Calculated properties

YNb6Sn6 [Immm] was studied in r²SCAN, where its Y 4d partial density of states at the Fermi level per eV per Y atom equals 0.11, its Nb 4d partial density of states at the Fermi level per eV per Nb atom equals 0.35, its Sn 5s partial density of states at the Fermi level per eV per Sn atom equals 0.018 and its Sn 5p partial density of states at the Fermi level per eV per Sn atom equals 0.13.
Within r²SCAN, Pr2B5 [C2/c] is found to have a Pr 5d partial density of states at the Fermi level per eV per Pr atom of 0.55 and a B 2p partial density of states at the Fermi level per eV per B atom of 0.11.
Within r²SCAN, ScFe<sub>2</sub>Ge<sub>2</sub> [I4/mmm, No. 139] is found to have a Sc 3d partial density of states at the Fermi level per eV per Sc atom of 0.54, a Fe 3d partial density of states at the Fermi level per eV per Fe atom of 0.42, a Ge 4s partial density of states at the Fermi level per eV per Ge atom of 0.014 and a Ge 4p partial density of states at the Fermi level per eV per Ge atom of 0.15.
Within r²SCAN, V4Ga3Al2 [C2/m] is found to have a V 3d partial density of states at the Fermi level per eV per V atom of 0.47, a Ga 4s partial density of states at the Fermi level per eV per Ga atom of 0.024, a Ga 4p partial density of states at the Fermi level per eV per Ga atom of 0.11 and an Al 3p partial density of states at the Fermi level per eV per Al atom of 0.071.
Within r²SCAN, Fe<sub>4</sub>RuIr<sub>3</sub> [I4/mmm, No. 139] is found to have a Fe 3d partial density of states at the Fermi level per eV per Fe atom of 0.19, a Ru 4d partial density of states at the Fermi level per eV per Ru atom of 0.51 and an Ir 5d partial density of states at the Fermi level per eV per Ir atom of 0.31.
Within r²SCAN, Sc2Au [Pnma] is found to have a Sc 3d partial density of states at the Fermi level per eV per Sc atom of 0.64 and an Au 5d partial density of states at the Fermi level per eV per Au atom of 0.047.
Co5Ni2Rh2 [P-1] was studied in r²SCAN, where its Co 3d partial density of states at the Fermi level per eV per Co atom equals 0.87, its Ni 3d partial density of states at the Fermi level per eV per Ni atom equals 0.73 and its Rh 4d partial density of states at the Fermi level per eV per Rh atom equals 0.66.
Within r2SCAN+rVV10, Sc<sub>4</sub>PBr<sub>6</sub> [Pbam, No. 55] is found to have a Sc 3d partial density of states at the Fermi level per eV per Sc atom of 0.57, a P 3p partial density of states at the Fermi level per eV per P atom of 0.017 and a Br 4p partial density of states at the Fermi level per eV per Br atom of 0.024.
Ca<sub>3</sub>Mg<sub>7</sub>Zn<sub>4</sub> [C2/m, No. 12] was studied in r²SCAN, where its Ca 3d partial density of states at the Fermi level per eV per Ca atom equals 0.81 and its Zn 3d partial density of states at the Fermi level per eV per Zn atom equals 0.005.
DyV<sub>6</sub>Sn<sub>6</sub> [P6/mmm, No. 191] was studied in r²SCAN, where its Dy 5d partial density of states at the Fermi level per eV per Dy atom equals 0.14, its V 3d partial density of states at the Fermi level per eV per V atom equals 0.52, its Sn 5s partial density of states at the Fermi level per eV per Sn atom equals 0.009 and its Sn 5p partial density of states at the Fermi level per eV per Sn atom equals 0.087.
Sr<sub>2</sub>GaSnSe<sub>5</sub> [Cmc2<sub>1</sub>, No. 36] was studied in r2SCAN+rVV10, where its Sr 4d partial density of states at the Fermi level per eV per Sr atom equals 0.11, its Ga 4s partial density of states at the Fermi level per eV per Ga atom equals 0.079, its Ga 4p partial density of states at the Fermi level per eV per Ga atom equals 0.072, its Sn 5s partial density of states at the Fermi level per eV per Sn atom equals 0.98, its Sn 5p partial density of states at the Fermi level per eV per Sn atom equals 0.13 and its Se 4p partial density of states at the Fermi level per eV per Se atom equals 0.37.
Sc6ZnAl3 [P21/m] was studied in r²SCAN, where its Sc 3d partial density of states at the Fermi level per eV per Sc atom equals 0.99, its Zn 3d partial density of states at the Fermi level per eV per Zn atom equals 0.023 and its Al 3p partial density of states at the Fermi level per eV per Al atom equals 0.27.
Within r²SCAN, Pd<sub>7</sub>Pt<sub>2</sub>In<sub>3</sub> [Fmmm, No. 69] is found to have a Pd 4d partial density of states at the Fermi level per eV per Pd atom of 0.29, a Pt 5d partial density of states at the Fermi level per eV per Pt atom of 0.64, an In 5s partial density of states at the Fermi level per eV per In atom of 0.067 and an In 5p partial density of states at the Fermi level per eV per In atom of 0.27.
Within r²SCAN, Rh<sub>2</sub>Pd<sub>2</sub>Pt [Cmcm, No. 63] is found to have a Rh 4d partial density of states at the Fermi level per eV per Rh atom of 1.76, a Pd 4d partial density of states at the Fermi level per eV per Pd atom of 1.26 and a Pt 5d partial density of states at the Fermi level per eV per Pt atom of 1.11.
Within r²SCAN, Sc4Ag3Au [P4/mmm] is found to have a Sc 3d partial density of states at the Fermi level per eV per Sc atom of 0.86, an Ag 4d partial density of states at the Fermi level per eV per Ag atom of 0.066 and an Au 5d partial density of states at the Fermi level per eV per Au atom of 0.080.
Tb<sub>2</sub>Ir<sub>3</sub>Ge<sub>5</sub> [Ibam, No. 72] was studied in r²SCAN, where its Tb 5d partial density of states at the Fermi level per eV per Tb atom equals 0.41, its Ir 5d partial density of states at the Fermi level per eV per Ir atom equals 0.35, its Ge 4s partial density of states at the Fermi level per eV per Ge atom equals 0.032 and its Ge 4p partial density of states at the Fermi level per eV per Ge atom equals 0.23.
Within r²SCAN, La<sub>3</sub>Co<sub>2</sub>Ge<sub>4</sub> [C2/m, No. 12] is found to have a La 5d partial density of states at the Fermi level per eV per La atom of 0.58, a La 4f partial density of states at the Fermi level per eV per La atom of 0.081, a Co 3d partial density of states at the Fermi level per eV per Co atom of 0.75, a Ge 4s partial density of states at the Fermi level per eV per Ge atom of 0.022 and a Ge 4p partial density of states at the Fermi level per eV per Ge atom of 0.22.
Within r²SCAN, Co6AgP4 [P-6m2] is found to have a Co 3d partial density of states at the Fermi level per eV per Co atom of 0.30, an Ag 4d partial density of states at the Fermi level per eV per Ag atom of 0.029 and a P 3p partial density of states at the Fermi level per eV per P atom of 0.081.
Within r²SCAN, Zr<sub>2</sub>Fe<sub>2</sub>In [Cmmm, No. 65] is found to have a Zr 4d partial density of states at the Fermi level per eV per Zr atom of 0.69, a Fe 3d partial density of states at the Fermi level per eV per Fe atom of 0.50, an In 5s partial density of states at the Fermi level per eV per In atom of 0.026 and an In 5p partial density of states at the Fermi level per eV per In atom of 0.23.
Au<sub>8</sub>Ge<sub>2</sub>Bi [C2/m, No. 12] was studied in r²SCAN, where its Au 5d partial density of states at the Fermi level per eV per Au atom equals 0.11, its Ge 4s partial density of states at the Fermi level per eV per Ge atom equals 0.10, its Ge 4p partial density of states at the Fermi level per eV per Ge atom equals 0.52, its Bi 6s partial density of states at the Fermi level per eV per Bi atom equals 0.014 and its Bi 6p partial density of states at the Fermi level per eV per Bi atom equals 0.56.
Hf<sub>5</sub>ZrZn<sub>6</sub> [Immm, No. 71] was studied in r²SCAN, where its Hf 5d partial density of states at the Fermi level per eV per Hf atom equals 0.35, its Zr 4d partial density of states at the Fermi level per eV per Zr atom equals 0.38 and its Zn 3d partial density of states at the Fermi level per eV per Zn atom equals 0.006.
Within r²SCAN, Ca3AuN [Pm-3m] is found to have a Ca 3d partial density of states at the Fermi level per eV per Ca atom of 0.35, an Au 5d partial density of states at the Fermi level per eV per Au atom of 0.025 and a N 2p partial density of states at the Fermi level per eV per N atom of 0.15.
CaLaZnSn [F-43m] was studied in r²SCAN, where its Ca 3d partial density of states at the Fermi level per eV per Ca atom equals 0.66, its La 5d partial density of states at the Fermi level per eV per La atom equals 1.27, its La 4f partial density of states at the Fermi level per eV per La atom equals 0.21, its Zn 3d partial density of states at the Fermi level per eV per Zn atom equals 0.006, its Sn 5s partial density of states at the Fermi level per eV per Sn atom equals 0.047 and its Sn 5p partial density of states at the Fermi level per eV per Sn atom equals 0.21.
Within r²SCAN, Y<sub>2</sub>ZrCo<sub>2</sub> [P4/mbm, No. 127] is found to have an Y 4d partial density of states at the Fermi level per eV per Y atom of 0.69, a Zr 4d partial density of states at the Fermi level per eV per Zr atom of 1.15 and a Co 3d partial density of states at the Fermi level per eV per Co atom of 0.67.
ZrTi<sub>4</sub>Se<sub>8</sub> [R-3m, No. 166] was studied in r²SCAN, where its Zr 4d partial density of states at the Fermi level per eV per Zr atom equals 0.37, its Ti 3d partial density of states at the Fermi level per eV per Ti atom equals 1.24 and its Se 4p partial density of states at the Fermi level per eV per Se atom equals 0.096.
Within r²SCAN, HfGeSe [P4/nmm, No. 129] is found to have a Hf 5d partial density of states at the Fermi level per eV per Hf atom of 0.22, a Ge 4s partial density of states at the Fermi level per eV per Ge atom of 0.013, a Ge 4p partial density of states at the Fermi level per eV per Ge atom of 0.054 and a Se 4p partial density of states at the Fermi level per eV per Se atom of 0.031.
Within r²SCAN, Sc<sub>4</sub>MgRhGa<sub>2</sub> [R-3m, No. 166] is found to have a Sc 3d partial density of states at the Fermi level per eV per Sc atom of 0.57, a Rh 4d partial density of states at the Fermi level per eV per Rh atom of 0.50, a Ga 4s partial density of states at the Fermi level per eV per Ga atom of 0.024 and a Ga 4p partial density of states at the Fermi level per eV per Ga atom of 0.26.
Within r²SCAN, V<sub>5</sub>Ru<sub>2</sub>Rh [I4/mmm, No. 139] is found to have a V 3d partial density of states at the Fermi level per eV per V atom of 1.14, a Ru 4d partial density of states at the Fermi level per eV per Ru atom of 0.34 and a Rh 4d partial density of states at the Fermi level per eV per Rh atom of 0.80.
Within r²SCAN, Mg<sub>2</sub>IrPd [P4/mmm, No. 123] is found to have an Ir 5d partial density of states at the Fermi level per eV per Ir atom of 0.42 and a Pd 4d partial density of states at the Fermi level per eV per Pd atom of 0.097.
Hf<sub>2</sub>TiNi<sub>2</sub>Pd<sub>2</sub>As<sub>4</sub> [Pm, No. 6] was studied in r²SCAN, where its Hf 5d partial density of states at the Fermi level per eV per Hf atom equals 0.15, its Ti 3d partial density of states at the Fermi level per eV per Ti atom equals 0.31, its Ni 3d partial density of states at the Fermi level per eV per Ni atom equals 0.12, its Pd 4d partial density of states at the Fermi level per eV per Pd atom equals 0.064, its As 4s partial density of states at the Fermi level per eV per As atom equals 0.004 and its As 4p partial density of states at the Fermi level per eV per As atom equals 0.058.
Ca2LaPt9 [R-3m] was studied in r²SCAN, where its Ca 3d partial density of states at the Fermi level per eV per Ca atom equals 0.14, its La 5d partial density of states at the Fermi level per eV per La atom equals 0.37, its La 4f partial density of states at the Fermi level per eV per La atom equals 0.058 and its Pt 5d partial density of states at the Fermi level per eV per Pt atom equals 0.55.
Within r²SCAN, Ti<sub>6</sub>IrSe<sub>2</sub> [P-62m, No. 189] is found to have a Ti 3d partial density of states at the Fermi level per eV per Ti atom of 0.70, an Ir 5d partial density of states at the Fermi level per eV per Ir atom of 0.26 and a Se 4p partial density of states at the Fermi level per eV per Se atom of 0.032.